Computed values

Q: What does DFT (r2SCAN) give for Zn2AsPO7 (Cm)?
A: The D_calc is 4.60 g/cm³.

Task: estimate the DFT (r2SCAN) result for C11b niobium disilicide.
Answer: D_calc 5.63 g/cm³, energy relative to the most stable decomposition products 116 meV per atom, E_coh per atom 5.68 eV per atom and N(EF) 0.28 per eV per atom
Measurements on NbSi2 (CrSi2 type, P6222) find a density of 5.65 g/cm³ (from lattice parameters).

Q: What does DFT (r2SCAN) give for non-crystalline Co-B (20 at.% B, balance Co) (remark: a learned potential made the glass)?
A: The material density is 8.385 g/cm³, the mean coordination number ⟨r⟩ is 12.1, the average bond length is 2.394 angstrom and the E_form is 0.0409 eV per atom.

Task: estimate the DFT (r2SCAN) result for titanium indium nitride (Ti3InN) (Pm-3m) (+1.5% strain applied along the [001] axis).
Answer: D_calc 6.206 g/cm³, average nearest-neighbor distance ⟨dNN⟩ 2.254 angstrom, min. In–1NN distance 2.931 angstrom, distance from indium to the furthest atom in its first coordination sphere 2.966 angstrom and average strain perpendicular to the loading direction -0.868 %
Measurements on unstrained Ti3InN (cubic, Pm-3m) find a density of 6.15 g/cm³ (X-ray density).

Q: What does DFT (r2SCAN) give for Ga2RuO6 (P-31m)?
A: The D_calc is 6.29 g/cm³, the energy relative to the most stable decomposition products is 114 meV per atom, the E_coh per atom is 4.67 eV per atom and the N(EF) is 0.21 per eV per atom.

Q: What does DFT (r2SCAN) give for potassium sodium zinc selenide (K3NaZn2Se4) (Cm)?
A: The D_calc is 3.470 g/cm³, the average nearest-neighbor distance ⟨dNN⟩ is 2.774 angstrom, the lattice parameter a is 14.55 angstrom, the lattice parameter b is 6.387 angstrom, the lattice constant c is 6.844 angstrom and the β (conventional cell) is 118.0 °.

Task: estimate the r2SCAN+rVV10 result for lead tin sulfide (PbSnS3) (Pnma).
Answer: D_calc 5.96 g/cm³, energy relative to the most stable decomposition products -17 meV per atom and E_coh per atom 3.76 eV per atom
Experiment gives it a density of 5.96 g/cm³ (orthorhombic).

Q: What does r2SCAN+rVV10 give for calcium lead telluride (CaPb4Te5) (C2/m)?
A: The D_calc is 7.39 g/cm³, the energy relative to the most stable decomposition products is 11 meV per atom and the E_coh per atom is 3.48 eV per atom.

Q: What does DFT (r2SCAN) give for rooseveltite (bismuth(III) arsenate)?
A: The D_calc is 7.14 g/cm³, the energy relative to the most stable decomposition products is -135 meV per atom and the E_coh per atom is 4.18 eV per atom.
In the lab, it shows a density of 7.14 g/cm³ (monoclinic, 298 K).

Task: estimate the DFT (r2SCAN) result for Ti2Ni8IrPtAl4 (Cmm2).
Answer: D_calc 8.87 g/cm³, energy relative to the most stable decomposition products 114 meV per atom, E_coh per atom 5.17 eV per atom and N(EF) 0.68 per eV per atom

Q: What does DFT (r2SCAN) give for the Zr-Pt compound ZrPt (Cmcm)?
A: The D_calc is 12.42 g/cm³, the energy relative to the most stable decomposition products is -136 meV per atom, the E_coh per atom is 6.89 eV per atom and the N(EF) is 0.38 per eV per atom.

Task: estimate the DFT (r2SCAN) result for Ti3Mn2Au (P-3m1).
Answer: D_calc 7.83 g/cm³, E_coh per atom 4.18 eV per atom and N(EF) 0.98 per eV per atom

Q: What does DFT (PBEsol) give for the Ce-Co-Al compound CeCoAl4 (Pmma)?
A: The D_calc is 5.00 g/cm³, the energy relative to the most stable decomposition products is 11 meV per atom and the N(EF) is 1.17 per eV per atom.